{"formula": "YC", "sg": "C2/m", "xc": "r²SCAN+rVV10", "electron count per formula unit in the interstitial region": 0.05}
{"formula": "La3Sc2Sn3", "sg": "P63/mcm", "xc": "r²SCAN", "electron count per formula unit in the interstitial region": 0.09}